Simulation summary

When CaWO4 (I41/a) is calculated with r²SCAN, the volumetric mass density is 6.14 g cm⁻³, the energy relative to competing phases is -135 meV/atom and the cohesive energy Ec is 6.44 eV per atom. As measured, it has a density of 6.1 g/cm³ (scheelite, synthetic). When the cesium terbium cadmium telluride CsTbCdTe3 (Cmcm, no. 63) is calculated with PBE, the volumetric mass density is 5.54 g cm⁻³ and the energy relative to competing phases is -16 meV/atom. As measured, it has a density of 5.883 g/cm³ (orthorhombic, calculated from X-ray cell).